First-principles data

formula, space group, theory, result
Rb2AgSc3F12, R-3m, r2SCAN, shortest Sc–F distance 1.97 Å; shortest Ag–F distance 2.52 Å; shortest Rb–F distance 2.79 Å
TaNbVMo, F-43m, r2SCAN, shortest Nb–V distance 2.78 Å; shortest Ta–Mo distance 2.78 Å; shortest Ta–V distance 2.78 Å
Hf2ZrNi4As4, Pm, r2SCAN, shortest Ni–As distance 2.36 Å; shortest Hf–As distance 2.59 Å; shortest Zr–As distance 2.74 Å
BeP, C2/m, r2SCAN, shortest Be–P distance 2.17 Å
ThOs2, Fd-3m, r2SCAN, shortest Os–Os bond length 2.72 Å; shortest Th–Os distance 3.19 Å
MgCu6Al8, R-3, r2SCAN, shortest Cu–Al distance 2.43 Å; shortest Mg–Cu distance 2.57 Å
Fr2NaHoBr6, Fm-3m, r2SCAN+rVV10, shortest Ho–Br distance 2.76 Å; shortest Na–Br distance 2.86 Å; shortest Fr–Br distance 3.97 Å
CaLa7Y4, P-1, r2SCAN, shortest La–La bond length 3.63 Å; shortest La–Y distance 3.64 Å; shortest Y–Y bond length 3.65 Å; shortest Ca–La distance 3.77 Å
AgPuSnCl6, P-31c, r2SCAN+U, shortest Pu–Cl distance 2.74 Å; shortest Ag–Cl distance 2.75 Å; shortest Sn–Cl distance 2.85 Å
ZnFe2F6, P2_1/c, r2SCAN+U, shortest Fe–F distance 2.00 Å; shortest Zn–F distance 2.01 Å
FrHg3Cl7, C2/m, r2SCAN+rVV10, shortest Hg–Cl distance 2.33 Å; shortest Fr–Cl distance 3.35 Å
CaLaRhPd, Amm2, r2SCAN, shortest Rh–Pd distance 2.79 Å; shortest La–Rh distance 2.95 Å; shortest Ca–Pd distance 2.96 Å
C4H7Al3FN2O12P3, P-1, r2SCAN+rVV10, shortest N–H distance 1.04 Å; shortest C–H distance 1.08 Å; shortest C–N distance 1.33 Å; shortest P–O distance 1.50 Å; shortest Al–O distance 1.72 Å; shortest Al–F distance 1.86 Å
CaIrGe2, Immm, r2SCAN, shortest Ir–Ge distance 2.46 Å; shortest Ca–Ge distance 2.98 Å; shortest Ca–Ir distance 3.22 Å
SrFeCmHfO6, F-43m, r2SCAN+U, shortest Fe–O distance 1.97 Å; shortest Hf–O distance 2.03 Å; minimum Cm–O interatomic distance 2.83 Å; shortest Sr–O distance 2.83 Å
Mn2GeTe2F2, P-4m2, r2SCAN, shortest Mn–F distance 2.27 Å; shortest Ge–Te distance 2.83 Å
Sc2ZrCu3Al3, Amm2, r2SCAN, shortest Cu–Al distance 2.51 Å; shortest Sc–Cu distance 2.77 Å; shortest Zr–Cu distance 2.79 Å
Cr3Pd12Ag, P4/mmm, r2SCAN, shortest Cr–Pd distance 2.72 Å; shortest Pd–Pd bond length 2.74 Å; shortest Pd–Ag distance 2.76 Å
Pb4HgCl8, C2/m, r2SCAN+rVV10, shortest Pb–Cl distance 2.81 Å; shortest Hg–Cl distance 3.26 Å
Nb5GaSn2, I4/mcm, r2SCAN, shortest Ga–Ga bond length 2.58 Å; shortest Nb–Nb bond length 2.58 Å; shortest Nb–Ga distance 2.76 Å; shortest Nb–Sn distance 2.83 Å
K2SrBe2F8, R-3m, r2SCAN, shortest Be–F distance 1.54 Å; shortest Sr–F distance 2.52 Å; shortest K–F distance 2.56 Å
K2Sr(SeO4)2, R-3m, r2SCAN, shortest Se–O distance 1.64 Å; shortest Sr–O distance 2.62 Å; shortest K–O distance 2.63 Å
ZrPdGe, Pnma, r2SCAN, shortest Pd–Ge distance 2.54 Å; shortest Zr–Ge distance 2.78 Å
MgPd5S, P4/mmm, r2SCAN, shortest Pd–S distance 2.45 Å; shortest Mg–Pd distance 2.79 Å
Eu2Sn3O8, C2/m, r2SCAN, shortest Sn–O distance 2.06 Å; shortest Eu–O distance 2.40 Å
Mg8Rh2Bi3, Cmmm, r2SCAN, shortest Mg–Rh distance 2.67 Å; shortest Mg–Mg bond length 2.71 Å; shortest Mg–Bi distance 2.91 Å
Ni3IrB2, C2/m, r2SCAN, shortest Ni–B distance 1.97 Å; shortest Ir–B distance 2.07 Å
MnRu5Si4, P4/mmm, r2SCAN, shortest Ru–Si distance 2.45 Å; shortest Mn–Ru distance 2.65 Å
CaTi2Pd9, P4/mmm, r2SCAN, shortest Ti–Pd distance 2.67 Å; shortest Pd–Pd bond length 2.73 Å; shortest Ca–Pd distance 2.79 Å
GdOs2CP, Cmcm, r2SCAN, shortest Os–C distance 1.88 Å; shortest Os–P distance 2.42 Å; shortest Gd–C distance 2.65 Å
chromium dioxide, Pnma, r2SCAN, shortest Cr–O distance 1.85 Å
Rb3LaNp2O9, P-3m1, r2SCAN, shortest Np–O distance 2.01 Å; shortest La–O distance 2.40 Å; shortest Rb–O distance 3.06 Å